compound & space group & functional & result \\
\hline
monoclinic Y5S6 & #12 & PET-MAD-S 1.6 (machine-learned potential) & unit-cell volume 503.5 Å³; number of atoms in the cell 22 \\
orthorhombic ordered Mg0.4Cd0.6Te & #44 & HSE06 & unit cell volume 693.8 Å³; number of atoms in the cell 20; volume per atom 34.69 Å³ \\
trigonal ordered Hf0.75Ti0.25Se2 & #164 & optPBE-vdW & cell volume (12 atoms) 305.9 Å³ \\
trigonal VSi3C4 & #156 & PET-OMAD-S (machine-learned potential) & unit cell volume (Z = 2) 169.3 Å³ \\
rhombohedral NiRu3Zr2 & #166 & rVV10 & cell volume (hexagonal axes) 293.2 Å³; number of formula units Z 3; volume per atom 16.29 Å³ \\
monoclinic Nb4TaN5 & #12 & PBEsol & unit cell volume 210.6 Å³; number of formula units Z 2 \\
rhombohedral AlCo3Sc2 & #166 & PET-OMat-S (machine-learned potential) & unit cell volume (hexagonal axes) 256.9 Å³; number of formula units Z 3 \\
tetragonal Mg5CsH11 & #113 & r2SCAN+rVV10 & unit-cell volume (Z = 2) 423.6 Å³; volume per atom 12.46 Å³ \\
orthorhombic Pt4Zr2HfGe2Si2 & #71 & PBEsol & volume of the unit cell (22 atoms) 359.7 Å³; volume per atom 16.35 Å³ \\
tetragonal TiHfPb2O6 & #123 & MACE-MPA-0 (machine-learned potential) & cell volume V (10 atoms) 135.1 Å³ \\
monoclinic hafnium silicate & #7 & SevenNet-l3i5 (machine-learned potential) & conventional cell volume 119.5 Å³; number of formula units Z 2 \\
antifluorite Na2S & Fm-3m & B3LYP & cell volume (12 atoms) 282.0 Å³; volume per atom 23.50 Å³ \\
tetragonal Ag2CuZr & #119 & r2SCAN & cell volume V (Z = 2) 135.8 Å³; volume per atom 16.98 Å³ \\
rhombohedral Cs3RbPb5PoC4O12F4 & #160 & PBE0 & volume of the conventional unit cell (hexagonal axes, 90 atoms) 1833 Å³ \\
tetragonal silica & #141 & revPBE & unit cell volume (12 atoms) 107.0 Å³ \\
orthorhombic IrCr & #51 & r2SCAN & cell volume (Z = 2) 51.25 Å³; volume per atom 12.81 Å³ \\
monoclinic lanthanum disilicate & #12 & BEEF-vdW & volume of the conventional unit cell 331.9 Å³; number of formula units Z 2 \\
rhombohedral Zn4CdO5 & #160 & PBE & unit cell volume (hexagonal axes) 396.9 Å³; number of formula units Z 3 \\
trigonal PbCdSe2O8 & #150 & r2SCAN & unit cell volume 188.0 Å³; number of formula units Z 1 \\
triclinic TcCd8Hg7Te8S8 & #1 & r2SCAN+rVV10 & volume of the unit cell (Z = 1) 945.9 Å³; volume per atom 29.56 Å³ \\
triclinic C18H13ClN2O2 & #2 & r2SCAN+rVV10 & conventional cell volume 692.6 Å³; number of atoms in the cell 72 \\
monoclinic ZnLi2GeSe4 & #7 & r2SCAN & unit cell volume (Z = 2) 375.2 Å³ \\
orthorhombic SnTi8 & #63 & r2SCAN+rVV10 & volume of the conventional unit cell (Z = 4) 632.9 Å³ \\
cubic ordered Si0.5Sn0.5 & #221 & MACE-MPA-0 (machine-learned potential) & volume of the conventional unit cell 42.79 Å³; number of atoms in the cell 2 \\
hexagonal Ti2MgC & #194 & PBEsol & conventional cell volume (Z = 2) 121.2 Å³ \\
beta-NiZn & Pm-3m & r2SCAN & unit cell volume (Z = 1) 23.14 Å³ \\
monoclinic V2CrFeAgCsO9 & #11 & r2SCAN+U & volume of the unit cell (Z = 2) 470.1 Å³ \\
In2Ga3AsN4 & P1 & PBEsol & conventional cell volume 147.4 Å³; number of atoms in the cell 10; volume per atom 14.74 Å³ \\
Cd4ZnS3Se2 & Imm2 & PBEsol & unit cell volume 494.3 Å³; number of atoms in the cell 20; volume per atom 24.72 Å³ \\
Sc3ZnN & Pm-3m & r2SCAN & unit cell volume (Z = 1) 84.40 Å³ \\
pseudobrookite-type magnesium dititanate & - & PET-MAD-S 1.6 (machine-learned potential) & conventional cell volume (32 atoms) 364.2 Å³; volume per atom 11.38 Å³ \\
tetragonal MnTbO4 & #141 & r2SCAN+U & unit cell volume (24 atoms) 316.3 Å³; volume per atom 13.18 Å³ \\